Simulation summary

Task: estimate the vdW-DF2 result for NbWCN in I4_1md, No. 109.
Answer: ΔH_f -0.26 eV/atom